First-principles data

Zr6SnSi2 (No. 130) was studied in r²SCAN, where its conventional cell volume (36 atoms) equals 740.9 Å³ and its volume per atom equals 20.58 Å³.

α-As2Te3 (C2/m) was studied in r²SCAN+D3(BJ), where its volume of the conventional unit cell (20 atoms) equals 580.1 Å³.

Within r²SCAN, CdHgS2 (Pmn21) is found to have a unit cell volume of 206.6 Å³, a number of atoms in the cell of 8 and a volume per atom of 25.82 Å³.

LiTe (No. 2) was studied in HSE, where its unit cell volume equals 110.3 Å³ and its number of atoms in the cell equals 4.

Within r²SCAN+SOC, La3Y3In2GaGe3 (No. 5) is found to have a cell volume (Z = 2) of 648.7 Å³ and a volume per atom of 27.03 Å³.

Within r²SCAN, Eu2IrH4 (No. 139) is found to have a cell volume V of 203.4 Å³ and a number of formula units Z of 2.

Within GGA-PBEsol, InGaNAs (No. 25) is found to have a conventional cell volume of 222.4 Å³ and a number of formula units Z of 3.

sodium tetrachloromercurate (No. 65) was studied in BEEF-vdW, where its unit cell volume equals 368.8 Å³ and its number of formula units Z equals 2.

Na7Sr8Mg9 (No. 164) was studied in r²SCAN, where its volume of the unit cell (Z = 1) equals 897.8 Å³.

Within optPBE-vdW, Y2NiAl4Ge2 (I4/mmm) is found to have a cell volume V (Z = 2) of 337.2 Å³.

ordered Hf0.5Ti0.5S2 (No. 164) was studied in rVV10, where its volume of the unit cell equals 127.3 Å³ and its number of atoms in the cell equals 6.

InAlPAs (No. 156) was studied in optB88-vdW, where its cell volume V equals 100.0 Å³, its number of formula units Z equals 1 and its volume per atom equals 25.00 Å³.